DFT results

Ga4InN4Sb (Cm); r2SCAN; volume of the unit cell (Z = 2): 295.8 Å³
iron cobalt germanide Fe8Co2Ge (C2/m); r2SCAN; volume of the unit cell (Z = 2): 259.2 Å³